Simulation summary

At the DFT-r2SCAN level, CuCaAs (P-6m2) shows a shear modulus of 43.6 GPa, a Young's modulus of 109 GPa, a Poisson ratio of 0.24, a density of 4.91 g/cm³, a hydrostatic bulk modulus of 68.5 GPa and a universal anisotropy index of 0.63.
According to DFT-r2SCAN, DyRu2SiC (Cmcm) has a shear modulus of 84.2 GPa, a Young's modulus of 221 GPa, a Poisson ratio of 0.31, a density of 9.03 g/cm³, a hydrostatic bulk modulus of 196 GPa and a universal anisotropy index of 0.31.
At the DFT-r2SCAN level, BaSrAuGeSi2 (Fmmm) shows a shear modulus of 44.2 GPa, a Young's modulus of 107 GPa, a Poisson ratio of 0.21, a density of 5.98 g/cm³, a hydrostatic bulk modulus of 61.1 GPa and a universal anisotropy index of 0.46.
According to DFT-r2SCAN, SnPd5Sc (P4/mmm) has a shear modulus of 56 GPa and a Young's modulus of 148 GPa.
According to DFT-r2SCAN, LiC2HO4·H2O (P1) has a shear modulus of 18.2 GPa, a Young's modulus of 46.4 GPa, a Poisson ratio of 0.27, a density of 1.88 g/cm³, a hydrostatic bulk modulus of 24.3 GPa and a universal anisotropy index of 4.6.
At the r²SCAN+rVV10 level, Cd(H2PO2)2 (C2/c) shows a shear modulus of 9.0 GPa, a Young's modulus of 24.2 GPa, a Poisson ratio of 0.34, a density of 3.13 g/cm³, a hydrostatic bulk modulus of 23.9 GPa and a universal anisotropy index of 1.2.
At the DFT-r2SCAN level, Ga8Fe4Sc (I4/mmm) shows a shear modulus of 59.6 GPa, a Young's modulus of 151 GPa, a Poisson ratio of 0.26, a density of 7.32 g/cm³, a hydrostatic bulk modulus of 106 GPa and a universal anisotropy index of 0.26.
At the DFT-r2SCAN level, Al4Hf3C6 (R-3m) shows a shear modulus of 151 GPa, a Young's modulus of 364 GPa, a Poisson ratio of 0.20, a density of 7.68 g/cm³, a hydrostatic bulk modulus of 205 GPa and a universal anisotropy index of 0.04.